| Compound | Space group | Theory | Result |
|---|---|---|---|
| Rb3LuP2 | Ibam | r2SCAN+rVV10 | electron mass (along a) 0.37 m_e; electron mass (along c) 0.41 m_e; electron mass (along b) 0.44 m_e |
| Cd2KAtO6 | #146 | r2SCAN | electron mass (in the ab plane) 0.38 m_e; electron mass (along c) 0.40 m_e |
| YCeNa2S4 | #10 | r2SCAN | electron mass (at 7° from the normal to the bc plane) 0.81 m_e; electron mass (along b) 0.89 m_e; electron mass (at 7° from c) 0.94 m_e |
| Sr3CuMnO6 | C2/c | r2SCAN+U | electron mass (along c) 5.5 m_e; electron mass (normal to the bc plane) 12 m_e |
| Ti2(PO4)2(SO4) | Cc | r2SCAN | electron mass (at 15° from [10−1]) 7.8 m_e; electron mass (along b) 11 m_e; electron mass (at 18° from [101]) 13 m_e |
| MnSr2Te3 | #62 | r2SCAN+rVV10 | electron mass (along b) 0.44 m_e; electron mass (along a) 1.1 m_e; electron mass (along c) 1.1 m_e |
| ScAgCaS3 | #63 | r2SCAN | electron mass (along a) 0.55 m_e; electron mass (along b) 1.8 m_e; electron mass (along c) 1.9 m_e |
| MgBa2B6O12 | #148 | r2SCAN | electron mass (in the ab plane) 0.67 m_e; electron mass (along c) 0.43 m_e |
| C21H17ClFN3O2 | #1 | r2SCAN+rVV10 | electron mass (at 18° from [111]) 21 m_e; electron mass (at 21° from [1−1−1]) 39 m_e |
| LiBi2TaS6 | R3 | r2SCAN | electron mass (in the ab plane) 1.6 m_e; electron mass (along c) 0.61 m_e |
| diaspore (aluminium oxide hydroxide) | #62 | r2SCAN | electron mass (along a) 0.41 m_e; electron mass (along b) 0.42 m_e; electron mass (along c) 0.42 m_e |
| HgBiI | #12 | r2SCAN+rVV10 | electron mass (normal to the ab plane) 0.072 m_e; electron mass (along b) 0.11 m_e; electron mass (along a) 0.50 m_e |